First-principles data

1. Ta5VCN2 [P3m1, trigonal]: PBEsol+DMFT electronic specific heat coefficient 11.484 mJ/(mol K²)
2. barium calcium copper sulfide (BaCaCuS3) [C2/m, monoclinic]: DFT-r2SCAN convex hull distance ΔE_hull 73 meV atom⁻¹, E_coh 4.47 eV atom⁻¹, density of states at the Fermi level 0.49 per eV per atom, Sommerfeld parameter γ from the bare DOS at E_F 6.90 mJ/(mol K²), calculated density 3.87 g/cm³
3. intermetallic Mg2In9Sn [P4/mmm, tetragonal]: DFT-r2SCAN E_coh 2.38 eV atom⁻¹, density of states at the Fermi level 0.37 per eV per atom, Sommerfeld parameter γ from the bare DOS at E_F 10.6 mJ/(mol K²), calculated density 6.62 g/cm³, formation energy E_f calculated with spin–orbit coupling (SOC) -0.021 eV atom⁻¹
4. Mg13Fe [C2/m]: DFT-r2SCAN convex hull distance ΔE_hull 72 meV atom⁻¹, E_coh 1.85 eV atom⁻¹, density of states at the Fermi level 0.40 per eV per atom, Sommerfeld parameter γ from the bare DOS at E_F 13.2 mJ/(mol K²), calculated density 2.03 g/cm³
5. barium platinum rhodium nitride (Ba2PtRhN2) [Pmmm, orthorhombic]: DFT-r2SCAN convex hull distance ΔE_hull 7 meV atom⁻¹, E_coh 4.82 eV atom⁻¹, density of states at the Fermi level 0.31 per eV per atom, Sommerfeld parameter γ from the bare DOS at E_F 4.44 mJ/(mol K²), calculated density 8.00 g/cm³, formation energy E_f calculated with spin–orbit coupling (SOC) -0.678 eV atom⁻¹
6. La3BiAs [Pnma]: r²SCAN+rVV10 convex hull distance ΔE_hull 44 meV atom⁻¹, E_coh 4.91 eV atom⁻¹, density of states at the Fermi level 0.51 per eV per atom, Sommerfeld parameter γ from the bare DOS at E_F 6.00 mJ/(mol K²), calculated density 7.21 g/cm³, formation energy E_f calculated with spin–orbit coupling (SOC) -1.238 eV atom⁻¹
7. intermetallic CaScMg6 [P-6m2, hexagonal]: DFT-r2SCAN convex hull distance ΔE_hull 41 meV atom⁻¹, E_coh 2.07 eV atom⁻¹, density of states at the Fermi level 0.71 per eV per atom, Sommerfeld parameter γ from the bare DOS at E_F 13.44 mJ/(mol K²), calculated density 1.95 g/cm³
8. Ba2HfTe2S2 [I4/mmm, tetragonal]: r²SCAN+rVV10 isochoric heat capacity C_V at T = 50 K 84.0 J/(mol K), isochoric heat capacity C_V at T = 100 K 132.3 J/(mol K), isochoric heat capacity C_V at T = 200 K 159.6 J/(mol K), isochoric heat capacity C_V at T = 298 K 167.3 J/(mol K), isochoric heat capacity C_V at T = 600 K 172.9 J/(mol K), isochoric heat capacity C_V at T = 1000 K 173.6 J/(mol K)
9. ordered Ga0.4Al0.6N [Imm2, orthorhombic]: DFT-PBEsol softest optical mode frequency at q = 0 (negative if unstable) 148.4 cm^-1, average high-frequency dielectric constant 5.061, directionally averaged linear coefficient of thermal expansion (CTE) at 300 K 3.244 10⁻⁶/K, macroscopic Grüneisen parameter at 300 K 0.766, heat capacity at 300 K under constant pressure 32.66 J/(mol K), third-law entropy at 298.15 K 26.04 J/(mol K)
10. gallium chromium molybdenum oxide (Ga2CrMoO6) [C2/c, monoclinic]: r²SCAN+U isochoric heat capacity C_V at T = 50 K 19 J/(mol K), isochoric heat capacity C_V at T = 100 K 64 J/(mol K), isochoric heat capacity C_V at T = 200 K 138 J/(mol K), isochoric heat capacity C_V at T = 298 K 182 J/(mol K), isochoric heat capacity C_V at T = 600 K 228 J/(mol K), isochoric heat capacity C_V at T = 1000 K 241 J/(mol K)
11. lanthanum rhodium phosphide (LaRhP) [I41md, tetragonal]: PBEsol+DMFT electronic specific heat coefficient 3.900 mJ/(mol K²)
12. titanium germanide (Ti3Ge) [Pm-3m, cubic]: DFT-r2SCAN convex hull distance ΔE_hull 89 meV atom⁻¹, E_coh 4.90 eV atom⁻¹, density of states at the Fermi level 0.84 per eV per atom, Sommerfeld parameter γ from the bare DOS at E_F 7.92 mJ/(mol K²), calculated density 5.62 g/cm³
13. intermetallic Ni3Ga7 [Im-3m, cubic]: DFT-r2SCAN isochoric heat capacity C_V at T = 50 K 77 J/(mol K), isochoric heat capacity C_V at T = 100 K 164 J/(mol K), isochoric heat capacity C_V at T = 200 K 221 J/(mol K), isochoric heat capacity C_V at T = 298 K 236 J/(mol K), isochoric heat capacity C_V at T = 600 K 246 J/(mol K), isochoric heat capacity C_V at T = 1000 K 248 J/(mol K)
14. DyIr2Si2 [I4/mmm]: DFT-r2SCAN (remark: 4f levels left out) convex hull distance ΔE_hull 0.0 meV atom⁻¹, density of states at the Fermi level 0.36 per eV per atom, Sommerfeld parameter γ from the bare DOS at E_F 4.25 mJ/(mol K²), calculated density 12.28 g/cm³, formation energy E_f calculated with spin–orbit coupling (SOC) -1.167 eV atom⁻¹
15. LaPt3Al2 [Cmcm]: DFT-r2SCAN convex hull distance ΔE_hull 31 meV atom⁻¹, E_coh 5.85 eV atom⁻¹, density of states at the Fermi level 0.51 per eV per atom, Sommerfeld parameter γ from the bare DOS at E_F 7.14 mJ/(mol K²), calculated density 11.4 g/cm³, formation energy E_f calculated with spin–orbit coupling (SOC) -1.128 eV atom⁻¹
16. europium nickel germanide (EuNiGe) [P21/c, monoclinic]: DFT-r2SCAN convex hull distance ΔE_hull 0.0 meV atom⁻¹, E_coh 4.20 eV atom⁻¹, density of states at the Fermi level 0.57 per eV per atom, Sommerfeld parameter γ from the bare DOS at E_F 4.02 mJ/(mol K²), calculated density 7.74 g/cm³
17. intermetallic Y2AuGa [P21/m, monoclinic]: DFT-r2SCAN convex hull distance ΔE_hull 31 meV atom⁻¹, E_coh 4.46 eV atom⁻¹, density of states at the Fermi level 0.37 per eV per atom, Sommerfeld parameter γ from the bare DOS at E_F 3.52 mJ/(mol K²), calculated density 7.71 g/cm³, formation energy E_f calculated with spin–orbit coupling (SOC) -0.852 eV atom⁻¹
18. tantalum vanadium boride (TaVB3) [Cmcm, orthorhombic]: r²SCAN, harmonic, at constant volume isochoric heat capacity at 298 K from r2SCAN harmonic lattice dynamics 83.0 J/(mol K)
19. amorphous Co78Hf14Nb8: DFT-r2SCAN (remark: a learned potential made the glass) vibrational entropy at 300 K 3.94 k_B per atom, zero-point vibrational energy 32.5 meV atom⁻¹
20. thorium gold silicide (ThAu2Si2) [I4/mmm, tetragonal]: DFT-r2SCAN convex hull distance ΔE_hull 2 meV atom⁻¹, E_coh 5.00 eV atom⁻¹, density of states at the Fermi level 0.30 per eV per atom, Sommerfeld parameter γ from the bare DOS at E_F 3.50 mJ/(mol K²), calculated density 11.83 g/cm³, formation energy E_f calculated with spin–orbit coupling (SOC) -0.594 eV atom⁻¹
21. alpha-silver aluminate (AgAlO2), pressure: 3 GPa: DFT-PBEsol softest optical mode frequency at q = 0 (negative if unstable) 98.13 cm^-1, directionally averaged linear coefficient of thermal expansion (CTE) at 300 K 6.478 10⁻⁶/K, CTE perpendicular to c at 300 K 8.324 10⁻⁶/K, macroscopic Grüneisen parameter at 300 K 1.255, heat capacity at 300 K under constant pressure 73.24 J/(mol K), third-law entropy at 298.15 K 69.32 J/(mol K)
22. TaSbSe4 [C2/m]: r²SCAN+rVV10 convex hull distance ΔE_hull 21 meV atom⁻¹, E_coh 4.24 eV atom⁻¹, density of states at the Fermi level 0.18 per eV per atom, Sommerfeld parameter γ from the bare DOS at E_F 2.52 mJ/(mol K²), calculated density 6.69 g/cm³, formation energy E_f calculated with spin–orbit coupling (SOC) -0.583 eV atom⁻¹
23. TiSiP [P4/nmm, tetragonal]: PBEsol+DMFT electronic specific heat coefficient 2.706 mJ/(mol K²)
24. potassium sodium tungsten oxide (KNa3WO5) [C2/m, monoclinic]: r²SCAN, harmonic, at constant volume isochoric heat capacity at 298 K from r2SCAN harmonic lattice dynamics 201 J/(mol K)